Simulation summary

Q: What does optB86b-vdW give for orthorhombic CoPtNi<sub>2</sub>Si<sub>4</sub> in Amm2 (Amm2 atomic arrangement with 60% mixed pairs) (remark: doubtful: it includes the strain energy of another functional's geometry)?
A: The energy per atom referenced to the I4mm-ordered phase with 100% unlike pairs is -0.044 meV/atom.

Task: estimate the r²SCAN+rVV10 result for hexagonal NiSb (10-10) on a tetragonal NaMgAs (001) substrate.
Answer: minimum distance across the interface d<sub>min</sub> 2.82 angstrom and interface dipole 2.03 eV

Task: estimate the PBEsol+DMFT result for orthorhombic CaFeOS in Cmc2<sub>1</sub> (lattice parameters set to CaCoOS values).
Answer: largest paramagnetic-state d-shell local moment at long times 3.741 Bohr magnetons and max. d-shell μ<sub>inst</sub> 3.779 Bohr magnetons

Task: estimate the LDA result for Mn substituting for Cr in Nb3Cr in Fm-3m (1 in 8).
Answer: DOS within ~0.4 eV of E<sub>F</sub> 1.289 states/eV per atom

Task: estimate the r2SCAN result for Ti8ON4 in P-4m2.
Answer: density of electronic states at ε<sub>F</sub> 0.60 per eV per atom

Q: What does DD-RSH-CAM give for a H vacancy in rhombohedral CsMgH<sub>3</sub> in R-3m (18h site at (0.14, 0.86, 0.56)) (remark: further charges may be stable)?
A: The E(0/+) - E<sub>VBM</sub> is 3.66 eV, the E<sub>CBM</sub> - E(0/+) is 1.35 eV, the E(−/0) - E<sub>VBM</sub> is 4.85 eV and the E<sub>CBM</sub> - E(−/0) is 0.16 eV.

Q: What does r2SCAN give for rhombohedral Li<sub>3</sub>AgCl<sub>4</sub> in R3m?
A: The lattice parameter a is 3.913 angstrom, the c lattice constant is 39.56 angstrom, the density ρ is 2.568 g/cm3, the average nearest-neighbor distance ⟨d<sub>NN</sub>⟩ is 2.379 angstrom, the minimum first-shell distance around Li is 2.351 angstrom and the distance from lithium to the furthest atom in its first coordination sphere is 2.393 angstrom.

Task: estimate the r2SCAN result for tetragonal Mg<sub>2</sub>Pd<sub>4</sub>Pt<sub>2</sub>B in I4/mmm.
Answer: Pd 4d orbital occupancy per atom 9.4, band center ε_4d − E<sub>F</sub> of occupied Pd states -2.78 eV, Pt 5d orbital occupancy per atom 9.1, band center ε_5d − E<sub>F</sub> of occupied Pt states -3.02 eV, B 2p orbital occupancy per atom 2.4 and band center ε_2p − E<sub>F</sub> of occupied B states -5.10 eV

Q: What does HSE06 give for monoclinic CaPtF<sub>5</sub> in C2/c?
A: The maximum absolute site-projected moment within Pt spheres is 0.52 Bohr magnetons.

Q: What does PBEsol give for InGaAl3P5 in #160 (+2.4% isotropic strain within the (0001) plane)?
A: The average volume per atom is 22.1 Å³/atom.

Q: What does MACE-MPA-0+D3(BJ) (machine-learned potential) give for thortveitite-type scandium pyrogermanate in C2/m (biaxially strained by +1.5% in the (100) plane)?
A: The E<sub>strain</sub> is 3.425 meV/atom and the average of the two in-plane principal stresses (tension taken as positive) is 2.871 GPa.

Task: estimate the PET-OMAD-S (machine-learned potential) result for tetragonal SrPd<sub>2</sub>SiP in I4mm (lattice parameters set to SrPd<sub>2</sub>GeP values).
Answer: min. optical phonon freq. at Γ (imag. as negative) 94.38 cm-1